Calculated properties

r2SCAN+rVV10 run on ScMgIn intermetallic (No. 189) finished: unit-cell volume = 203.4 Å³, number of formula units Z = 3, volume per atom = 22.60 Å³
r2SCAN+rVV10 run on tin bismuth telluride (Sn2BiTe) (No. 141) finished: unit-cell volume = 496.2 Å³, number of atoms in the cell = 16, volume per atom = 31.01 Å³
rVV10 run on AgLaPt intermetallic (No. 129) finished: unit-cell volume = 142.7 Å³, number of formula units Z = 2, volume per atom = 23.79 Å³
rigid-ion Morse (force field) run on lithium oxide (Li2O) (No. 136) finished: unit-cell volume (Z = 2) = 59.81 Å³, volume per atom = 9.968 Å³
r2SCAN run on gold neptunium oxide (AuNpO5) (No. 12) finished: unit-cell volume = 220.6 Å³, number of atoms in the cell = 14
PBEsol run on potassium rhodium selenide (KRhSe2) (No. 164) finished: unit-cell volume (4 atoms) = 90.49 Å³
r2SCAN+U run on F4 O3 V2 (No. 46) finished: unit-cell volume (Z = 4) = 488.5 Å³
r2SCAN+rVV10 run on cadmium selenide (CdSe) (No. 154) finished: unit-cell volume = 145.1 Å³, number of atoms in the cell = 6, volume per atom = 24.19 Å³
MACE-MPA-0+D3(BJ) (machine-learned potential) run on MgCdTeS (Cm) finished: unit-cell volume (16 atoms) = 458.4 Å³
HSE12+SOC run on strontium calcium telluride (SrCa5Te6) (No. 12) finished: unit-cell volume = 798.7 Å³, number of atoms in the cell = 24
PBEsol run on Mg5Y (R32) finished: unit-cell volume (hexagonal axes, Z = 3) = 440.3 Å³
PET-MAD-S 1.6+D3(BJ) (machine-learned potential) run on LuAgMo2O8 (P-3m1) finished: unit-cell volume = 193.9 Å³, number of atoms in the cell = 12, volume per atom = 16.16 Å³
r2SCAN run on ordered Rb0.25Na0.75Li3GeO4 (No. 87) finished: unit-cell volume = 787.7 Å³, number of atoms in the cell = 72
MACE-MPA-0 (machine-learned potential) run on FeMoSi2 (P21) finished: unit-cell volume (8 atoms) = 104.0 Å³
LDA run on half-Heusler LuPtSb (No. 216) finished: unit-cell volume = 260.9 Å³, number of atoms in the cell = 12
PBEsol run on silver tungsten oxide (AgWO3) (No. 221) finished: unit-cell volume (Z = 1) = 59.08 Å³
PBE run on ferroelectric LiNbO3 (R3c) finished: unit-cell volume (hexagonal axes) = 329.2 Å³, number of atoms in the cell = 30, volume per atom = 10.97 Å³
PBEsol run on B2 C1 Hf2 Zr1 (No. 156) finished: unit-cell volume (Z = 1) = 80.24 Å³
PBEsol run on ScP (P63/mmc) finished: unit-cell volume (Z = 4) = 147.5 Å³
HSEsol run on ZrTiTa2Si2 (I4mm) finished: unit-cell volume = 203.4 Å³, number of formula units Z = 2
PET-OMat-S (machine-learned potential) run on NpIr2 (R-3m) finished: unit-cell volume (hexagonal axes, Z = 6) = 322.4 Å³
r2SCAN run on HfPdAuIn intermetallic (No. 44) finished: unit-cell volume (Z = 2) = 146.3 Å³
PBE run on corundum-type Ti2O3 (No. 167) finished: unit-cell volume (hexagonal axes) = 315.8 Å³, number of formula units Z = 6
PBE run on ordered In0.75Ga0.25As (No. 8) finished: unit-cell volume = 449.7 Å³, number of atoms in the cell = 16, volume per atom = 28.10 Å³